Computed values

Q: What does r²SCAN give for NbV2P [Cmcm] (species: P)?
A: The mean energy to give off all its P as a solid is 2.95 eV per P atom and the gravimetric phosphorus release capacity is 13.7 %.